Computed values

Crystal, Space group, Method, Remark, Result
L12 VRh3(110)/hexagonal AlN(11-20) interface, -, r²SCAN+rVV10, this method failed a lab check: work of separation, separation work 2.54 J m⁻²
W2Ta, "P-3m1, No. 164", DFT (r2SCAN), -, unscreened Drude plasma energy 7.12 eV; localized surface plasmon resonance quality factor −ε1/ε2 at 633 nm 0.11; solar absorptance of an opaque sample 36 %; T_vis of a 10 nm film 21 %; hyperbolic window width 0.00 eV; ⟨ε2^inter⟩ (800–2500 nm) 31
HoPtAs, P63/mmc, DFT (r2SCAN), -, volume per atom 19.8 Å3/atom
AlIn2P3, "I-4m2, No. 119", DFT (r2SCAN), -, electron effective mass 0.16 m0